Calculated properties

Within r2SCAN with HSE06 band edges, a Va<sub>V</sub> center in maricite-type AgMgVO<sub>4</sub> (remark: further charges may be stable) is found to have a transition level above valence band (+1/0) of 1.13 eV and a transition level below conduction band (+1/0) of 2.69 eV.
RbGeBr<sub>2</sub>Cl (space group P4/mmm, no. 123) was studied in r2SCAN+rVV10, where its formation energy equals -1.3 eV per atom.
Within r²SCAN, CaInO6I (space group P312) is found to have a lowest optical phonon at the zone centre (negative if imaginary) of 96.35 cm⁻¹, a mean electronic relative permittivity of 3.317, a long-wavelength refractive index (mean over directions) of 1.821 and a birefringence (extraordinary less ordinary index) of -0.154.
Electron carriers in NaMgBO<sub>3</sub> (space group C2/c, no. 15) was studied in r2SCAN+SOC, where its highest power factor over relaxation time (300 K) equals 2.9 ×10¹⁰ W/(m K² s), its highest power factor over relaxation time (600 K) equals 8.2 ×10¹⁰ W/(m K² s) and its highest power factor over relaxation time (900 K) equals 15 ×10¹⁰ W/(m K² s).
SrNi<sub>3</sub>(CO<sub>3</sub>)<sub>4</sub> (space group R32, no. 155) (at 300 K) was studied in r2SCAN+U, where its cubic forces at classical thermal displacements percent of harmonic equals 13, its four phonon percent of heat carrying phonons scattering equals 38 and its tunnelling percent of conductivity equals 18.
Within r2SCAN+rVV10, La<sub>6</sub>AsSe<sub>2</sub>S<sub>3</sub> (space group C2/m, no. 12) is found to have a states at the Fermi level of 0.49 per eV per atom.
Within HSE06, Fr<sub>2</sub>NaGdBr<sub>6</sub> (space group Fm-3m, no. 225) is found to have a calculated least direct gap of 5.28 eV and a calculated band gap with spin-orbit coupling of 5.04 eV.
a Sn<sub>3</sub>Al electrode on a-HfO<sub>2</sub> was studied in r²SCAN (remark: a learned potential made the glass; this method failed a lab check: effective work function on HfO₂), where its effective work function equals 3.82 eV.
BaCaSi (space group Pnma) was studied in r2SCAN+SOC (remark: The undoped crystal's own electrons and holes change the coefficient by 10 μV/K or more up to 10¹⁹ per cm³ at 600 K and up to 10²⁰ at 900 K, and the second set's often at heavier doping and lower temperature too. Those values, of which some even have their sign reversed, hang on the gap, and on giving electrons and holes the same relaxation time. r2SCAN usually makes a gap too narrow. HSE06 gives these bands a gap of 0.68 eV), where its undoped Seebeck coefficient with scattering by density of states (300 K) equals -728 μV/K, its undoped Seebeck coefficient with scattering by density of states (600 K) equals -379 μV/K and its undoped Seebeck coefficient with scattering by density of states (900 K) equals -255 μV/K.
Within r²SCAN, Pt<sub>5</sub>InSb (space group P4/mmm, no. 123) is found to have a formation energy of -0.4 eV per atom.
MgCd<sub>2</sub>Zn<sub>3</sub>Se<sub>6</sub> (space group Pmm2, no. 25) was studied in DD-RSH-CAM, where its calculated band gap equals 2.6 eV.
Within LDA (VWN), the (111) surface plane of CrRh<sub>3</sub> (space group Pm-3m, no. 221) (4.3 Å film) (remark: doubtful) is found to have a net magnetic moment of 0.4 μB per atom.
Fe4RhIr3 (space group Pmmm) was studied in r²SCAN, where its field gradient Vzz (Rh) equals -1.80 ×10²¹ V/m² and its field gradient's asymmetry (Rh) equals 0.18.
Within HSE06, SrMg2Pt (space group Cmcm) is found to have a formation energy of -0.7 eV per atom.
Within HSE06, Al3NP2 (space group P3m1) (-3% biaxial strain in the (0001) plane, other dimensions held) is found to have a calculated band gap of 0.8 eV.
CaCo<sub>2</sub>As<sub>2</sub> (space group I4/mmm, no. 139) was studied in r²SCAN, where its formation energy equals -0.6 eV per atom.
Within r²SCAN, FePt<sub>2</sub> (space group Immm, no. 71) is found to have a shear modulus of 71.2 GPa, a Young's modulus of 194 GPa, a Poisson ratio of 0.36, a density of 17.1 g/cm³, a hydrostatic bulk modulus of 229 GPa and a universal anisotropy index of 1.8.
MnAuAl (space group P4/mmm, no. 123) was studied in r²SCAN, where its interband ε2 (3 eV) equals 9.5 and its interband ε2 (5 eV) equals 8.0.
Within MACE-MPA-0 (machine-learned potential), CaPbBi<sub>2</sub>As<sub>2</sub>O<sub>12</sub> (space group C2, no. 5) is found to have a bulk modulus of 88 GPa.
Within HSEsol+SOC, 4H-germanium is found to have a calculated widest gap near the Fermi level of 0.529 eV and a calculated gap between filled and empty levels of 0.529 eV.
The (110) surface plane of Mg<sub>2</sub>VO<sub>4</sub> (space group I4<sub>1</sub>/amd, no. 141) was studied in r²SCAN (remark: may be polar), where its surface energy equals 1.8 J/m².
Within r²SCAN, the 119Sn Mössbauer spectrum of Na<sub>2</sub>SnSiO<sub>4</sub>(CO<sub>3</sub>) (space group P2<sub>1</sub>/m, no. 11) is found to have an isomer shift against CaSnO3 or SnO2 (Sn) of 0.06 mm/s, a quadrupole splitting (Sn) of 0.53 mm/s, a field gradient Vzz (Sn) of -6.32 ×10²¹ V/m² and a field gradient's asymmetry (Sn) of 0.21.
MgNi2Cu3 (space group P6/mmm) was studied in r²SCAN, where its interband ε2 (0.5 eV) equals 90, its interband ε2 (0.75 eV) equals 41, its interband ε2 (1 eV) equals 31, its interband ε2 (1.25 eV) equals 23, its interband ε2 (1.5 eV) equals 16 and its interband ε2 (2 eV) equals 13.
Within r²SCAN, Cu2Cr3TaS8 (space group Pm) is found to have a band centre from the Fermi level (filled shells, S 3p) of -3.85 eV.
Within r²SCAN, the (011) surface of OsIrAlSi3 (space group Aea2) (remark: may be polar) is found to have a surface energy of 1.7 J/m².
The (100) surface plane of Y<sub>2</sub>CrS<sub>4</sub> (space group Pca2<sub>1</sub>, no. 29) (outermost layer S, subsurface 2 S) was studied in r²SCAN, where its calculated gap at face equals 0.37 eV.
Within r²SCAN, BaAu2Si (space group I-42d) is found to have a permittivity at 633 nm (ε1) of -2.9 and a permittivity at 633 nm (ε2) of 9.2.
bismuth sulfate (Bi<sub>2</sub>(SO<sub>4</sub>)<sub>3</sub>) (space group P2<sub>1</sub>/c, no. 14) was studied in HSE06, where its calculated least direct gap equals 5.73 eV, its calculated band gap with spin-orbit coupling equals 4.51 eV and its calculated least direct gap with spin-orbit coupling equals 4.60 eV.
Within r²SCAN, LaRhIr<sub>2</sub>Al<sub>4</sub> (space group R-3m, no. 166) is found to have a resistivity times mean free path along worst axis of 58.3 ×10⁻¹⁶ Ω m².
The (100) surface plane of Sc<sub>2</sub>Zn (space group I4/mmm, no. 139) (4.9 Å film) was studied in r²SCAN, where its surface energy equals 1.4 J/m².
Holes in Cs2LiVS4 (space group Fddd) was studied in r2SCAN+SOC, where its Seebeck coefficient at 900 K (doping 1e+18 per cm³) equals 772 μV/K, its Seebeck coefficient at 900 K (doping 1e+19 per cm³) equals 574 μV/K, its Seebeck coefficient at 900 K (doping 1e+20 per cm³) equals 376 μV/K and its Seebeck coefficient at 900 K (doping 1e+21 per cm³) equals 184 μV/K.
the ScGa/Si(001) interface was studied in r2SCAN with HSE06 band edges (remark: this method failed its lab check), where its electron barrier equals 0.05 eV and its hole barrier equals 1.07 eV.